Calculated properties

Crystal, Space group, System, Functional, Result
Cu2AuIn, Pmmn, -, r²SCAN, distance between the nearest copper and gold atoms 2.68 Å; distance between the nearest copper and indium atoms 2.72 Å
CdIn2GeBi4, I-42m, -, MACE-MPA-0 (machine-learned potential), G_Hill 7.90 GPa; E_VRH 21.87 GPa; C11 39.91 GPa; C12 29.74 GPa; C13 27.51 GPa; C33 35.69 GPa
manganese orthosilicate, Pnma, T = 600 K, r2SCAN+U, percentage ratio of third-order to harmonic forces under classical thermal sampling 20; four-phonon percentage of the total scattering rate of heat-carrying phonons 16; percentage of lattice thermal conductivity from wave-like tunnelling 30
Ca2MnN3, C2/c, -, r²SCAN, vibrational Helmholtz free energy at 50 K 65 meV per atom; vibrational Helmholtz free energy at 100 K 64 meV per atom; vibrational Helmholtz free energy at 200 K 55 meV per atom; vibrational Helmholtz free energy at 298 K 38 meV per atom; vibrational Helmholtz free energy at 600 K -50 meV per atom; vibrational Helmholtz free energy at 1000 K -223 meV per atom